orthorhombic TiNb2Mo3 (space group Cmm2), +3.6% biaxial strain in the (100) plane, other dimensions held | r2SCAN | wavenumber of the lowest-lying optical phonon at the Brillouin zone centre (negative if imaginary) 58.20 cm^-1
MgHg5S2Te4 (space group P3m1) | r2SCAN | wavenumber of the lowest-lying optical phonon at the Brillouin zone centre (negative if imaginary) 12.95 cm^-1
infinite-layer LaNiO2, -3% biaxial strain in the (100) plane | SevenNet-0 (machine-learned potential) | wavenumber of the lowest-lying optical phonon at the Brillouin zone centre (negative if imaginary) -102.8 cm^-1
ZnPb3Se2Te2 (space group Cmmm) | GFN1-xTB (tight binding) | wavenumber of the lowest-lying optical phonon at the Brillouin zone centre (negative if imaginary) -65.66 cm^-1
PtSe2I6 (space group P-1) | PET-OMat-S+D3(BJ) (machine-learned potential) | wavenumber of the lowest-lying optical phonon at the Brillouin zone centre (negative if imaginary) 32.42 cm^-1
monoclinic YHOSe (space group P21/m), -3% biaxial strain in the (001) plane | r2SCAN | wavenumber of the lowest-lying optical phonon at the Brillouin zone centre (negative if imaginary) 95.01 cm^-1
orthorhombic Ru2RhNiAl4 (space group Pmm2) | HSE06 | wavenumber of the lowest-lying optical phonon at the Brillouin zone centre (negative if imaginary) 130.7 cm^-1
rhombohedral BiFeO3 (space group R3c), -3% biaxial strain in the (0001) plane | r2SCAN | wavenumber of the lowest-lying optical phonon at the Brillouin zone centre (negative if imaginary) 91.83 cm^-1